First-principles data

- ZrW3Fe8 [P3m1]: DFT (r2SCAN) on-site magnetic moment m_Zr -0.28 μ_B
- C30H24CuN6O10S2 [P-1]: r²SCAN+rVV10 on-site magnetic moment m_Cu 0.65 μ_B
- Mg30FeAlO32 [P4/mmm]: r²SCAN+U on-site magnetic moment m_Fe 2.66 μ_B
- NpPuO4 [R-3m]: r²SCAN+U on-site magnetic moment m_Np 2.67 μ_B, on-site magnetic moment m_Pu 3.68 μ_B